| crystal | symmetry | theory | formation energy from the elements [eV/atom] |
|---|---|---|---|
| orthorhombic BiGaO₃ | Pmc2₁, No. 26 | GGA-PBEsol | -1.58 |